{"compound": "Mg2PtSi2", "space_group": "C2/m", "method": "DFT (r2SCAN)", "rigidity modulus [GPa]": 38.5, "tensile modulus [GPa]": 103, "Poisson's ratio": 0.34, "calculated density [g/cc]": 5.82, "incompressibility K [GPa]": 103, "universal anisotropic index": 1.9}
{"compound": "melt-quenched amorphous Si0.73Ta0.14Al0.13O1.29N0.477", "method": "DFT (r2SCAN)", "remark": "a learned potential made the glass", "formation energy per atom (ΔEf) [eV per atom]": -2.332}
{"compound": "Gd4Ni2Zn3", "space_group": "P2/m", "system": "155Gd Mössbauer spectrum", "method": "DFT (r2SCAN)", "mean IS (vs. SmPd3 source) [mm/s]": 0.18}
{"compound": "monoclinic Ba3La2(CO3)5F2", "space_group": "No. 12", "method": "DFT (r2SCAN)", "mean on-site force constant Φii of Ba [N/m]": 89, "mean on-site force constant Φii of La [N/m]": 197, "mean on-site force constant Φii of C [N/m]": 900, "mean on-site force constant Φii of O [N/m]": 383, "mean on-site force constant Φii of F [N/m]": 55}
{"compound": "hexagonal Ti6MnIn2", "space_group": "No. 189", "method": "DFT (r2SCAN)", "relative change in magnetic moment per unit volumetric strain, (dM/M)/(dV/V)": 2.93, "incompressibility K [GPa]": 98.4}
{"compound": "monoclinic ordered Cs0.5K0.5AgO2", "space_group": "No. 5", "system": "-2% (001) biaxial strain", "method": "r²SCAN+D3(BJ)", "lowest zone-centre optic mode frequency (negative when imaginary) [1/cm]": 56.35, "direction-averaged optical dielectric constant": 3.856, "n∞ (orientational average)": 1.964}
{"compound": "tetragonal HfPdNi2Ge2", "space_group": "No. 99", "method": "WC", "remark": "doubtful: it includes the strain energy of another functional's geometry", "formation energy from the elements [eV per atom]": -0.48}
{"compound": "trigonal Co2AlSi2(01-11)/tetragonal InGaP2(100) [zincblende (110)] stack", "method": "r²SCAN+rVV10", "remark": "this method failed a lab check: work of separation", "ideal work of separation [J/m²]": 1.90}
{"compound": "rhombohedral Na3La3SnS8", "space_group": "No. 166", "method": "r²SCAN+rVV10", "atomic volume [Å³/atom]": 25.8}
{"compound": "orthorhombic ordered Mg0.75Zn0.25O", "space_group": "No. 65", "system": "-2% (001) biaxial strain", "method": "DFT (LDA)", "atomic volume [Å³/atom]": 8.9}
{"compound": "tetragonal Ta3Te2", "space_group": "No. 139", "method": "r²SCAN+rVV10", "remark": "metallic, and in good metals electrons carry most of the heat", "Pugh's ductility index (B/G)": 2.12, "longitudinal sound velocity [km s⁻¹]": 3.08, "transverse speed of sound [km s⁻¹]": 1.66, "mean sound velocity vm [km s⁻¹]": 1.85, "Debye temp. [K]": 195, "theoretical minimum κL [W/(m·K)]": 0.45}
{"compound": "melt-quenched amorphous Zn20Sn20O60", "system": "fluorine in an interstitial position (F_{i}), arithmetic mean over sites", "method": "hybrid DFT (HSE06)", "remark": "this method failed its lab check; a learned potential made the glass; the carrier often lies away from the defect", "trap level Et − Ev (-/0) [eV]": 1.06, "trap depth Ec − Et (-/0) [eV]": 1.45}
{"compound": "hexagonal Ti2Se", "space_group": "No. 194", "system": "constrained to the Hf2Se lattice", "method": "PBEsol+DMFT", "largest screened d-shell local moment in the paramagnetic phase [μ_B]": 0.202, "max. d-shell μ_inst [μ_B]": 1.663, "m*/m_band": 1.303}
{"compound": "monoclinic Ga2TeS2", "space_group": "No. 9", "system": "silicon replacing gallium (Si_{Ga}), Wyckoff position 4a (0, 0.07, 0)", "method": "r²SCAN+rVV10 with HSE06 band edges", "remark": "further charges may be stable", "trap level Et − Ev (-/+) [eV]": 2.04, "trap depth Ec − Et (-/+) [eV]": 0.49}
{"compound": "2H-NaTaS2", "method": "r²SCAN with spin–orbit coupling", "spin splitting of the valence band [meV]": 0.00, "k-linear spin-splitting coefficient of the valence band [eV Å]": 0.00, "CB spin splitting [meV]": 0.00, "k-linear conduction-band spin-splitting coefficient [eV Å]": 0.00}
{"compound": "orthorhombic Mg6Ga5Sn", "space_group": "No. 65", "method": "DFT (r2SCAN)", "Vzz(Sn) [×10²¹ V/m²]": -8.12, "η of the EFG at Sn": 0.28}
{"compound": "triclinic CdAuF5", "space_group": "No. 2", "method": "PET-OMat-S+D3(BJ) (machine-learned potential)", "atomic volume [Å³/atom]": 16.6}
{"compound": "Fe9Co2Pd", "space_group": "P4/mmm", "method": "optPBE-vdW", "density of states N(E) averaged over approximately EF ± 0.4 eV [states/eV per atom]": 0.832, "spin polarization near the Fermi level [%]": -25.05, "maximum site-projected spin moment [μ_B]": 2.635}
{"compound": "triclinic K2Au2SnS4", "space_group": "No. 2", "experiment": "band gap = 2.75 eV (triclinic)", "method": "hybrid DFT (HSE06)", "calculated energy band gap [eV]": 2.84}
{"compound": "tetragonal SrRu2GeAs", "space_group": "No. 107", "system": "+1% (001) biaxial strain", "method": "hybrid DFT (HSE06)", "calculated energy band gap [eV]": 0.00}
{"compound": "monoclinic MgAgInSn", "space_group": "No. 8", "method": "DFT (r2SCAN)", "density of states N(E) averaged over approximately EF ± 0.2 eV [states/eV per atom]": 0.289, "average Fermi velocity [10⁵ m/s]": 6.908, "ħω_p (directional average) [eV]": 4.729, "(ρλ)_avg over directions [10⁻¹⁶ Ω m²]": 20.63}
{"compound": "orthorhombic LiCaLaS3", "space_group": "No. 62", "method": "DFT (r2SCAN)", "atomic volume [Å³/atom]": 21.9}
{"compound": "orthorhombic Cs2AgAu", "space_group": "No. 38", "method": "DFT (r2SCAN)", "solar energy absorption of an opaque layer [%]": 68, "luminous transmittance T_lum for a 10 nm thin film [%]": 54, "spectral width of the hyperbolic regime [eV]": 0.21, "average interband contribution to Im(ε) in the 800–2500 nm range": 9.4}
{"compound": "orthorhombic Ce3Zr5O16", "space_group": "No. 21", "method": "DFT (r2SCAN)", "magnetic moment [μB per atom]": 0.00}
{"compound": "tetragonal CoRh6Ni", "space_group": "No. 139", "method": "PET-OMat-S (machine-learned potential)", "θD^el [K]": 451.8}
{"compound": "monoclinic Li2HoBiS4", "space_group": "No. 10", "method": "DFT (r2SCAN)", "remark": "4f levels left out", "calculated smallest direct band-gap energy Eg,dir [eV]": 2.70}
{"compound": "tetragonal Pd6SnTe2(100) slab", "space_group": "No. 107", "system": "8.0 Å slab", "method": "hybrid DFT (HSE06)", "density of states N(E) averaged over approximately EF ± 0.2 eV [states/eV per atom]": 0.422}
{"compound": "monoclinic Y2S3(10-1)/cubic CdTe(110) stack", "method": "r²SCAN+rVV10", "ideal work of separation [J/m²]": 0.43, "shortest interatomic distance across the interface [Å]": 2.50, "interface dipole barrier [eV]": -0.17}
{"compound": "monoclinic V32N3(20-3) slab", "space_group": "No. 10", "method": "DFT (r2SCAN)", "vacuum work function [eV]": 3.81}
{"compound": "triclinic Hg8Zn3ReTe12", "space_group": "No. 1", "method": "r²SCAN+rVV10", "atomic volume [Å³/atom]": 32.4}
{"compound": "tetragonal Sc5NiAl4", "space_group": "No. 123", "method": "DFT (r2SCAN)", "average atomic basin volume of scandium from Bader analysis [Å3]": 12.2, "average atomic basin volume of nickel from Bader analysis [Å3]": 22.2, "average atomic basin volume of aluminum from Bader analysis [Å3]": 25.3}
{"compound": "rhombohedral Ti2PtNiGe2", "space_group": "No. 160", "system": "uniaxial strain ∥ [0001]: +1%", "method": "SevenNet-l3i5 (machine-learned potential)", "energy difference ΔE with respect to the unstrained lattice [meV per atom]": 0.734, "uniaxial stress (tension positive) [GPa]": 1.448}